When monoclinic Tc₂SrK₂O₅F₂ in P2₁/m is calculated with r2SCAN meta-GGA, the total spin moment is 0.00 μB/formula unit.

We ran r2SCAN meta-GGA on Mn6Co13Ga4Al9 in R-3m (remark: the magnetic order is undecided) and found that its total spin moment is 0.00 μB/formula unit.

We ran PBEsol+SOC on Ta2Mn2Cr3Ru in Pmmm (remark: doubtful; another spin order may be lower) and found that its total spin moment is 2.11 μB/formula unit.

When tetragonal CoTiZrSi₂ in I-4m2 is calculated with r2SCAN meta-GGA (remark: another spin order may be lower), the total spin moment is 1.64 μB/formula unit.

We ran LDA+U on monoclinic SnCuBaF₆ in C2 (remark: another spin order may be lower) and found that its total spin moment is 1.00 μB/formula unit.

When trigonal Bi₃Cu in P-3 is calculated with r²SCAN+rVV10, the total spin moment is 0.00 μB/formula unit.

When tetragonal Li₂RbSbS₄ in I-42m is calculated with r2SCAN meta-GGA, the total spin moment is 0.00 μB/formula unit.

We ran r2SCAN meta-GGA on cubic Ru₂CoSb in Fm-3m (remark: another spin order may be lower) and found that its total spin moment is 2.35 μB/formula unit.

We ran r²SCAN+rVV10 on GaSbCl6 in P21/c and found that its total spin moment is 0.00 μB/formula unit.

When monoclinic VSi₂O₆ in C2/c is calculated with r²SCAN+U (remark: the magnetic order is undecided), the total spin moment is 1.00 μB/formula unit.

We ran DFT (PBEsol) on orthorhombic Ni₃Fe₂Mn in Pmmm (remark: another spin order may be lower) and found that its total spin moment is 8.39 μB/formula unit.

We ran r2SCAN meta-GGA on rhombohedral Cu₃SbS₃ in R-3 and found that its total spin moment is 0.00 μB/formula unit.